Computed values

- Sr4PtAg (C2/c): r²SCAN field gradient Vzz (Ag) -1.99 ×10²¹ V/m², field gradient's asymmetry (Ag) 0.81
- Y2IrGe (P21/m): r²SCAN calculated band gap 0.00 eV
- yellow-phase CsSnI3 (Pnma): r²SCAN+rVV10 bulk over shear modulus 2.03, longitudinal sound speed 2.35 km/s, transverse sound speed 1.28 km/s, mean sound speed 1.43 km/s, Debye temperature 121 K, minimum lattice thermal conductivity 0.22 W/(m K)
- monoclinic MgNb2Co3Bi3 (Cc): r²SCAN electron density of states mass 3.0 m_e, effective density of conduction states at 300 K 1.3e+20 per cm³, distance to the next conduction band 0.00 eV, hole mass 3.6 m_e, hole density of states mass 7.3 m_e, effective density of valence states at 300 K 5e+20 per cm³